Calculated properties

Calculations on Cm$_2$Rh$_3$Cu [R$\bar{3}$m, rhombohedral] with DFT (r2SCAN) yield an enthalpy of formation of -0.6 eV atom⁻¹.